Computed values

crystal	space group	theory	computed electronic band gap E_g with SOC included [eV]
Al1 Au2 Hf2 In1 Pd2	P4̄m2, #115	r2SCAN meta-GGA	0.00
Sr3Ir7Zn2	R-3m	r2SCAN meta-GGA	0.00
Au1 Bi2 Ca3 Sn3	P6̄2m, #189	r2SCAN+rVV10	0.00
Bi2 Ni1 Pd1	P3̄m1, #164	r2SCAN meta-GGA	0.00